Computed values

Formula	Space group	Case	Functional	Remark	Result	experiment
ordered W0.75Mo0.25	Cmmm, No. 65	-	MS-PBEl	-	electronic DOS in a window of about ±0.2 eV centered on the Fermi energy 0.468 states/eV per atom	-
SrYb2O4	Pnma	-	r2SCAN	-	E above hull 0.0 meV atom⁻¹; E_coh 5.81 eV/atom; crystallographic density Dx 8.42 g/cm³; ΔEf with SOC -3.383 eV/atom	density 8.42 g/cm³ (CaFe2O4 type, X-ray density, X-ray diffraction)
SrLaAlO4	I4mm, No. 107	-	r2SCAN	-	closest Al–O contact distance 1.89 Å; closest La–O contact distance 2.45 Å; closest Sr–O contact distance 2.47 Å	-
BiNi2Te2	R-3m, No. 166	-	r2SCAN+rVV10	-	Bi 6s projected DOS at the Fermi level (states/eV per Bi atom) 0.028; Bi 6p projected DOS at the Fermi level (states/eV per Bi atom) 0.40; Ni 3d projected DOS at the Fermi level (states/eV per Ni atom) 0.71; Te 5s projected DOS at the Fermi level (states/eV per Te atom) 0.024; Te 5p projected DOS at the Fermi level (states/eV per Te atom) 0.69	-
ordered ZnTe0.5Se0.5	P3m1, No. 156	p-type transport	HSE06+SOC	-	Seebeck coefficient (1e+18 cm⁻³ doping, 600 K) 491 μV/K; Seebeck coefficient (1e+19 cm⁻³ doping, 600 K) 297 μV/K; Seebeck coefficient (1e+20 cm⁻³ doping, 600 K) 133 μV/K; Seebeck coefficient (1e+21 cm⁻³ doping, 600 K) 47 μV/K	-
Mn6AlP4	P-6m2, No. 187	-	r2SCAN	-	elastic tensor component C11 242 GPa; elastic tensor component C12 76.3 GPa; elastic tensor component C13 55.1 GPa; elastic tensor component C33 181 GPa; elastic tensor component C44 60.0 GPa	-
Li2B3O4F3	P212121, No. 19	-	r2SCAN	signs depend on the cell's orientation	electrooptic constant r52 -0.34 pm/V; electrooptic constant r63 -0.31 pm/V; electrooptic constant r41 -0.15 pm/V	-
Ba(NO3)Cl	Pnma, No. 62	Dy_{Ba} defect, in equilibrium with the phases into which the crystal would decompose	r2SCAN with HSE06 band edges	further charges may be stable	formation energy with the Fermi level at midgap 3.04 eV	-